When a Si-site vacancy (V$_\text{Si}$) in triclinic BaY$_{2}$Si$_{2}$O$_{7}$F$_{2}$ (P-1) (Wyckoff position 2i (0.27, 0.93, 0.22)) is calculated with r²SCAN with HSE06 band edges (remark: further charges may be stable), the ZPL position for hole capture by a center of charge -4 is 3.52 eV, the E$_{rel}$ (h⁺ capture at q = -4) is 1.06 eV, the mean phonon energy ħω for hole capture at q = -4 is 44 meV, the lower limit of the Huang-Rhys parameter for hole capture at q = -4 is 24.0, the classical activation energy for non-radiative capture of a hole by the defect with charge -4 is 1.42 eV and the emission maximum assuming radiative hole capture by a center of charge -4 is 2.45 eV.
We ran r²SCAN with HSE06 band edges on a substitutional Cr impurity at the Ga site (Cr$_\text{Ga}$) in CuPt-ordered GaAs$_{0.5}$P$_{0.5}$ (R3m) (position 3a, x/a = 0, y/b = 0, z/c = 0) and found that its ZPL position for hole capture by a center of charge -1 is 0.99 eV, its E$_{rel}$ (h⁺ capture at q = -1) is 0.13 eV, its mean phonon energy ħω for hole capture at q = -1 is 24 meV, its lower limit of the Huang-Rhys parameter for hole capture at q = -1 is 5.3, its classical activation energy for non-radiative capture of a hole by the defect with charge -1 is 1.44 eV and its emission maximum assuming radiative hole capture by a center of charge -1 is 0.86 eV.
When a Te-site vacancy (V$_\text{Te}$) in stannite Cu$_{2}$ZnSiTe$_{4}$ is calculated with DD-RSH-CAM, the ZPL position for hole capture by a center of charge -1 is 0.84 eV, the E$_{rel}$ (h⁺ capture at q = -1) is 0.35 eV, the emission maximum assuming radiative hole capture by a center of charge -1 is 0.49 eV and the PL FWHM (300 K, hole capture, initial charge -1) is 0.32 eV.
We ran r²SCAN with HSE06 band edges on a substitutional Sn impurity at the As site (Sn$_\text{As}$) in tetragonal MgAs$_{4}$ (P4$_{1}$2$_{1}$2) (crystallographic site 8b, atomic coordinates (0.07, 0.68, 0.8)) and found that its ZPL energy for electron capture by the 0 charge state is 1.14 eV, its reorganisation energy λ for electron capture by a centre of charge 0 is 0.17 eV, its mean phonon energy E$_{ph}$ for capture of an electron by the 0 charge state is 22 meV, its HR factor S, lower limit (e⁻ capture, charge state 0) is 7.8, its classical electron capture barrier for charge state 0 is 1.35 eV and its free-to-bound emission peak (radiative electron capture, initial q = 0) is 0.96 eV.